Ag2Mn3(P2O7)2 in P-1 | r2SCAN+U | formation energy: -2.19 eV/atom